{"formula": "Bi2S2Te", "sg": "I4/mmm", "xc": "DFT (LDA)", "volume of the conventional unit cell (10 atoms) [Å³]": 262.3}
{"formula": "MoGeC2", "sg": "P3m1", "xc": "PET-OMAD-S (machine-learned potential)", "volume of the conventional unit cell [Å³]": 98.26, "number of atoms in the cell": 8, "volume per atom [Å³]": 12.28}
{"formula": "MgSb2Te4", "sg": "R-3m", "xc": "DFT-r2SCAN", "volume of the conventional unit cell (hexagonal axes) [Å³]": 677.2, "number of atoms in the cell": 21, "volume per atom [Å³]": 32.25}
{"formula": "CrFe3Sr4O8", "sg": "I4/mmm", "xc": "DFT-r2SCAN", "volume of the conventional unit cell [Å³]": 437.4, "number of atoms in the cell": 32, "volume per atom [Å³]": 13.67}
{"formula": "Mn3Cr2SiC", "sg": "Fd-3m", "xc": "DFT-r2SCAN", "volume of the conventional unit cell (112 atoms) [Å³]": 1338}
{"formula": "BiMgLi2", "sg": "F-43m", "xc": "DFT-r2SCAN", "volume of the conventional unit cell (Z = 4) [Å³]": 355.5}
{"formula": "InPt2Ba2", "sg": "C2/c", "xc": "DFT-PBEsol", "volume of the conventional unit cell [Å³]": 529.9, "number of formula units Z": 4}
{"formula": "RuMg2H6", "sg": "Fm-3m", "xc": "DFT-HSE06", "volume of the conventional unit cell (Z = 4) [Å³]": 284.5}